Calculated properties

At the r2SCAN level, Pd8Zn2Se [Immm] shows an energy above hull of 55 meV/atom, a cohesive energy of 3.77 eV/atom, a states at Fermi level of 0.36 per eV per atom, an unenhanced Sommerfeld coefficient of 9.3 mJ/(mol K²) and a density of 10.49 g/cm³. According to PBEsol+DMFT, Mo3Ag [Pm-3n] has an electronic heat capacity coefficient γ of 7.612 mJ/(mol K²). At the r2SCAN level, Na3BN2 [P21/c] shows a vibrational entropy (50 K) of 6.6 J/(mol K), a vibrational entropy (100 K) of 33.0 J/(mol K), a vibrational entropy (200 K) of 88.8 J/(mol K), a vibrational entropy (298 K) of 132.0 J/(mol K), a vibrational entropy (600 K) of 220.2 J/(mol K) and a vibrational entropy (1000 K) of 291.6 J/(mol K). At the PBEsol+DMFT level, Ta3Co8Sn [R3m] shows an electronic heat capacity coefficient γ of 62.82 mJ/(mol K²). According to PBEsol+DMFT, epsilon-elemental iron (Fe) has an electronic heat capacity coefficient γ of 4.218 mJ/(mol K²). When Fe (phase not stated) is measured, the Sommerfeld coefficient is 5 mJ/(mol K²) (1 to 20 K). According to PBEsol+DMFT, RuWO5(100) surface [Pmma] (3.8 Å thick) has an electronic heat capacity coefficient γ of 13.853 mJ/(mol K²). At the r2SCAN+rVV10 level, AgCu2AsTe4 [I-42m] shows an energy above hull of 30 meV/atom, a cohesive energy of 3.09 eV/atom, a states at Fermi level of 0.15 per eV per atom, an unenhanced Sommerfeld coefficient of 2.88 mJ/(mol K²), a density of 6.18 g/cm³ and a formation energy with spin-orbit coupling of -0.021 eV/atom. According to r2SCAN, harmonic, MnRu3 [P6_3/mmc] has a ratio of the lowest phonon gap's upper edge to its lower (1 if there is no gap) by r2SCAN of 1, a zero-point energy by r2SCAN of 34.6 meV per atom and a vibrational entropy at 298 K by r2SCAN of 117.2 J/(mol K). According to r2SCAN, Sc2GaSi [P2_1/m] has an energy above hull of 0.0 meV/atom, a cohesive energy of 4.68 eV/atom, a states at Fermi level of 0.61 per eV per atom, an unenhanced Sommerfeld coefficient of 5.76 mJ/(mol K²) and a density of 4.10 g/cm³. At the r2SCAN level, NbNi3Pd2 [Cmmm] shows an energy above hull of 111 meV/atom, a cohesive energy of 4.95 eV/atom, a states at Fermi level of 0.60 per eV per atom, an unenhanced Sommerfeld coefficient of 8.40 mJ/(mol K²) and a density of 10.22 g/cm³. At the PBEsol+DMFT level, PtRuCuAl [P4_2/mmc] shows an electronic heat capacity coefficient γ of 14.452 mJ/(mol K²). At the r2SCAN, harmonic level, Hf3GeO8 [I-42m] shows a ratio of the lowest phonon gap's upper edge to its lower (1 if there is no gap) by r2SCAN of 1.01, a zero-point energy by r2SCAN of 71.9 meV per atom and a vibrational entropy at 298 K by r2SCAN of 223 J/(mol K). According to r2SCAN, Mn2GaCr3Se8 [R-3m] has a vibrational entropy (50 K) of 43 J/(mol K), a vibrational entropy (100 K) of 151 J/(mol K), a vibrational entropy (200 K) of 336 J/(mol K), a vibrational entropy (298 K) of 463 J/(mol K), a vibrational entropy (600 K) of 699 J/(mol K) and a vibrational entropy (1000 K) of 876 J/(mol K). According to r2SCAN, TiIr2Pt [P4/mmm] has an energy above hull of 1 meV/atom, a cohesive energy of 6.99 eV/atom, a states at Fermi level of 0.35 per eV per atom, an unenhanced Sommerfeld coefficient of 3.36 mJ/(mol K²), a density of 18.02 g/cm³ and a formation energy with spin-orbit coupling of -0.829 eV/atom. According to r2SCAN, CaAuZn5 [Pnma] has an energy above hull of 11 meV/atom, a cohesive energy of 2.18 eV/atom, a states at Fermi level of 0.16 per eV per atom, an unenhanced Sommerfeld coefficient of 2.66 mJ/(mol K²), a density of 8.16 g/cm³ and a formation energy with spin-orbit coupling of -0.349 eV/atom. According to r2SCAN, double perovskite Ca2InSbO6 has an isochoric heat capacity (50 K) of 26 J/(mol K), an isochoric heat capacity (100 K) of 82 J/(mol K), an isochoric heat capacity (200 K) of 158 J/(mol K), an isochoric heat capacity (298 K) of 196 J/(mol K), an isochoric heat capacity (600 K) of 233 J/(mol K) and an isochoric heat capacity (1000 K) of 243 J/(mol K).